Computed values

## Rh<sub>12</sub>Si<sub>7</sub>Y<sub>2</sub> (P-3)
r²SCAN results
energy above the convex hull: 0.0 meV/atom
cohesive energy (E<sub>coh</sub>): 6.08 eV/atom
electronic DOS g(E<sub>F</sub>): 0.30 per eV per atom
bare Sommerfeld coefficient: 14.7 mJ/(mol K²)
density: 8.63 g/cm³

## Y3Te2Se2 (C2/m)
r²SCAN+rVV10 results
energy above the convex hull: 6 meV/atom
cohesive energy (E<sub>coh</sub>): 5.28 eV/atom
electronic DOS g(E<sub>F</sub>): 0.28 per eV per atom
bare Sommerfeld coefficient: 4.55 mJ/(mol K²)
density: 5.51 g/cm³
formation energy with SOC: -1.924 eV/atom

## Ta4Nb3Au2 (C2/m)
r²SCAN results
energy above the convex hull: 91 meV/atom
cohesive energy (E<sub>coh</sub>): 6.47 eV/atom
electronic DOS g(E<sub>F</sub>): 0.84 per eV per atom
bare Sommerfeld coefficient: 17.73 mJ/(mol K²)
density: 14.47 g/cm³
formation energy with SOC: -0.050 eV/atom

## N<sub>5</sub>OU<sub>6</sub> (C2/m)
r²SCAN results
energy above the convex hull: 15 meV/atom
cohesive energy (E<sub>coh</sub>): 6.67 eV/atom
electronic DOS g(E<sub>F</sub>): 0.62 per eV per atom
bare Sommerfeld coefficient: 17.6 mJ/(mol K²)
density: 14.24 g/cm³
formation energy with SOC: -1.742 eV/atom

## Ni<sub>2</sub>ZnZr (P6<sub>3</sub>/mmc)
r²SCAN results
energy above the convex hull: 0.0 meV/atom
cohesive energy (E<sub>coh</sub>): 4.55 eV/atom
electronic DOS g(E<sub>F</sub>): 0.58 per eV per atom
bare Sommerfeld coefficient: 5.48 mJ/(mol K²)
density: 7.98 g/cm³

## AlZnZr<sub>2</sub> (I4/mmm)
r²SCAN results
energy above the convex hull: 68 meV/atom
cohesive energy (E<sub>coh</sub>): 4.49 eV/atom
electronic DOS g(E<sub>F</sub>): 0.76 per eV per atom
bare Sommerfeld coefficient: 7.12 mJ/(mol K²)
density: 6.07 g/cm³

## Y2Ru3Si (R-3m)
r²SCAN results
energy above the convex hull: 58 meV/atom
cohesive energy (E<sub>coh</sub>): 5.84 eV/atom
electronic DOS g(E<sub>F</sub>): 0.81 per eV per atom
bare Sommerfeld coefficient: 11.40 mJ/(mol K²)
density: 8.14 g/cm³

## AgYZn<sub>10</sub> (Pmmm)
r²SCAN results
energy above the convex hull: 92 meV/atom
cohesive energy (E<sub>coh</sub>): 1.95 eV/atom
electronic DOS g(E<sub>F</sub>): 0.28 per eV per atom
bare Sommerfeld coefficient: 8.0 mJ/(mol K²)
density: 7.28 g/cm³

## Zr2SbP (P63/mmc)
r²SCAN results
energy above the convex hull: 0.0 meV/atom
cohesive energy (E<sub>coh</sub>): 5.62 eV/atom
electronic DOS g(E<sub>F</sub>): 0.25 per eV per atom
bare Sommerfeld coefficient: 2.36 mJ/(mol K²)
density: 6.53 g/cm³
formation energy with SOC: -1.290 eV/atom

## MgZn2Al (P4/mmm)
r²SCAN results
energy above the convex hull: 112 meV/atom
cohesive energy (E<sub>coh</sub>): 2.07 eV/atom
electronic DOS g(E<sub>F</sub>): 0.29 per eV per atom
bare Sommerfeld coefficient: 2.72 mJ/(mol K²)
density: 4.65 g/cm³

## Ga<sub>3</sub>La<sub>2</sub>Rh<sub>4</sub>Y (P-4m2)
r²SCAN results
energy above the convex hull: 41 meV/atom
cohesive energy (E<sub>coh</sub>): 5.08 eV/atom
electronic DOS g(E<sub>F</sub>): 0.64 per eV per atom
bare Sommerfeld coefficient: 15.2 mJ/(mol K²)
density: 8.13 g/cm³

## Fe<sub>3</sub>Hf<sub>4</sub>Ir (Pmmm)
r²SCAN results
energy above the convex hull: 68 meV/atom
cohesive energy (E<sub>coh</sub>): 6.20 eV/atom
electronic DOS g(E<sub>F</sub>): 0.44 per eV per atom
bare Sommerfeld coefficient: 8.24 mJ/(mol K²)
density: 13.87 g/cm³
formation energy with SOC: -0.392 eV/atom